Computed values

r2SCAN+rVV10 run on cubic FeCo(110)/α-NdB₃O₆(101̄) interface (remark: this method failed a lab check: work of separation) finished: work of separation W_sep = 0.957 J/m2